Simulation summary

Calculations on CsPtSi (space group P4/nmm) with DFT-PBE yield a unit cell volume of 227.0 Å³ and a number of formula units Z of 2. Calculations on Sc2Hf2Co3 (space group No. 166) with r2SCAN+rVV10 yield a unit cell volume (hexagonal axes, 21 atoms) of 349.8 Å³ and a volume per atom of 16.66 Å³. With PET-OMat-S (machine-learned potential), we obtain for MnNiTi2O6 (space group No. 146) a unit cell volume (hexagonal axes, 30 atoms) of 323.4 Å³. Calculations on K2AuVSe4 (space group Fddd) with r2SCAN+rVV10 yield a unit cell volume (64 atoms) of 1769 Å³.